Computed values

monoclinic zinc molybdate (ZnMoO4) in P2_1/c, monoclinic was studied in r²SCAN, where its bulk over shear modulus equals 2.28, its longitudinal sound speed equals 4.37 km/s, its transverse sound speed equals 2.30 km/s, its mean sound speed equals 2.57 km/s, its Debye temperature equals 318 K and its minimum lattice thermal conductivity equals 0.86 W/(m K). A lithium-for-cadmium substitution in monoclinic CdGeO5Pt in C2/c, monoclinic was studied in r2SCAN with HSE06 band edges (remark: further charges may be stable), where its unpaired electrons (charge 0) equals 1 and its unpaired electrons (charge -1) equals 0.00. Within r²SCAN, tetragonal NiSi3Sr in I4mm, tetragonal is found to have an interband ε2 (3 eV) of 17 and an interband ε2 (5 eV) of 11. tetragonal O6Ta2V in P4_2/mnm, tetragonal was studied in r²SCAN, where its bulk modulus equals 209 GPa. Within DD-RSH-CAM, the nitrogen vacancy in tetragonal CaMg3N4Si in I4_1/a, tetragonal (Wyck. 16f, x/a = 0.1, y/b = 0.42, z/c = 0.45) (remark: further charges may be stable) is found to have a transition level above valence band (+3/+2) of 1.06 eV, a transition level below conduction band (+3/+2) of 3.30 eV, a transition level above valence band (+2/+1) of 1.48 eV, a transition level below conduction band (+2/+1) of 2.87 eV, a transition level above valence band (+1/0) of 3.99 eV and a transition level below conduction band (+1/0) of 0.37 eV. Within r2SCAN+rVV10, F-43m LuNiSb(110) on I-42d CuGaS2(110) is found to have a work of separation of 1.44 J/m², a shortest distance across of 2.26 Å and an interface dipole of -1.19 eV. Within HSE06, Tl2SrPaBr8 in P2/m is found to have a calculated least direct gap of 3.27 eV. monoclinic Ni3Sb2Se2 in C2/m, monoclinic was studied in r²SCAN, where its resistivity times mean free path along worst axis equals 20.7 ×10⁻¹⁶ Ω m². rhombohedral CaPt7Si2Sr2 in R-3m, rhombohedral was studied in r²SCAN, where its plasma frequency equals 4.51 eV, its rms Fermi velocity equals 6.80 ×10⁵ m/s, its resistivity times mean free path equals 17.2 ×10⁻¹⁶ Ω m², its lowest plasma frequency equals 3.49 eV, its highest plasma frequency equals 6.06 eV and its resistivity times mean free path along best axis equals 10.2 ×10⁻¹⁶ Ω m². BaLaTe2 in R-3m (-1% biaxial strain in the (0001) plane) was studied in SOGGA, where its density of states within about 0.2 eV of the Fermi level equals 0.466 states/eV per atom, its mean Fermi velocity equals 5.657 10⁵ m/s, its energy relative to the unstrained cell equals 1.172 meV/atom and its mean in-plane stress, positive in tension equals -0.530 GPa. Within HLE17, orthorhombic Al2PdTi3 in Cmmm, orthorhombic is found to have a density of states within about 0.2 eV of the Fermi level of 1.041 states/eV per atom. tetragonal Pd2SbSiSr in I4mm, tetragonal was studied in PBEsol, where its bulk modulus equals 91 GPa.